Simulation summary

Within DFT-PBEsol, a B atom occupying a C lattice site (next to 3 Ti and 3 V) in Ti4VAl2C3 (R-3m, #166) (substituted fraction x = 1/12) is found to have a density of states within about 0.4 eV of the Fermi energy of 0.389 states/eV per atom.
Within DFT-HSE06, BaHBrCl (Pm, #6) (pressure: 4 GPa) (remark: without LO-TO splitting) is found to have a top zone-centre optical mode of 4391 cm^-1.
Within r2SCAN+DMFT at 600 K with a fixed double counting, paramagnetic, TiV2C3 (Immm) is found to have a PM-state E_gap (DMFT) of 0.0 eV, a DFT+DMFT mass enhancement factor of 1.17, a largest single-axis instantaneous local moment from dynamical mean-field theory of 1.71 μB and a largest long-time local moment (z component, paramagnetic DMFT) of 0.11 μB.
NbP(103) (I41md) on Zr5Al3C(10-11) (P63/mcm) was studied in r2SCAN+rVV10, where its interface separation energy equals 3.14 J m⁻², its shortest film–substrate distance equals 1.84 angstrom and its contact potential difference V_CPD equals 1.58 eV.
La2RuZn6 (C2/m, #12) was studied in DFT-r2SCAN, where its mean atomic volume equals 19.4 Å³ per atom.
Within DFT-HSE06, ScIn3S6 (I41/amd) is found to have a magnetization M of 0.00 μB per atom.
Within DFT-r2SCAN, thiospinel CuHf2S4 is found to have an ωp of 3.41 eV, an RMS Fermi velocity of 5.02 ×10⁵ m/s and a bulk resistivity × electron mean free path of 21.7 ×10⁻¹⁶ Ω m².
Within DFT-r2SCAN, Sc6SbAs2Se3 (C2/m, #12) is found to have an ε2^inter(0.5 eV) of 34, an ε2^inter(0.75 eV) of 8.2, an ε2^inter(1 eV) of 5.1, an ε2^inter(1.25 eV) of 3.8, an ε2^inter(1.5 eV) of 4.8 and an ε2^inter(2 eV) of 6.5.